Simulation summary

crystal; space group; functional; result
SrSi2; P4332; PET-OMAD-S+D3(BJ) (machine-learned potential); unit cell volume (12 atoms) 262.2 Å³
CaLa₈Pd₆; R3̄, No. 148; r2SCAN meta-GGA; "volume of the unit cell (hexagonal axes) 1263 Å³; number of atoms in the cell 45; volume per atom 28.07 Å³"